Calculated properties

formula; space group; theory; result
SrCaNi2; Amm2; r2SCAN; "unit cell volume 191.4 Å³; number of atoms in the cell 8; volume per atom 23.93 Å³"
CsYZnSe3; Cmcm; r2SCAN+rVV10; "unit-cell volume 710.9 Å³; number of formula units Z 4"
In2Al2AsBi3; P-4m2; LDA; cell volume V (8 atoms) 248.5 Å³
LaYTa2O8; C2; PBEsol; "cell volume 307.3 Å³; number of formula units Z 2"
ScAl2BiO6; R3; PBEsol; unit cell volume (hexagonal axes, Z = 3) 311.4 Å³
TiCuZnCd; Pmmm; r2SCAN; cell volume V (Z = 1) 62.61 Å³
rock-salt CrN; -; r2SCAN+rVV10; "unit cell volume 70.56 Å³; number of formula units Z 4"
CBr3F; Pnma; PET-OMAD-S+D3(BJ) (machine-learned potential); unit cell volume (20 atoms) 482.9 Å³
SrPbTi2O6; Pmm2; MACE-MPA-0 (machine-learned potential); "unit cell volume 128.5 Å³; number of atoms in the cell 10; volume per atom 12.85 Å³"
Ca2CPNIBr; Pm; r2SCAN; "cell volume 377.4 Å³; number of formula units Z 2"
InGeTe3; P-31m; PET-OMat-S+D3(BJ) (machine-learned potential); volume of the conventional unit cell (10 atoms) 311.9 Å³
WVS2Se2; P-6m2; r2SCAN+D3(BJ); "volume of the unit cell 113.7 Å³; number of atoms in the cell 6"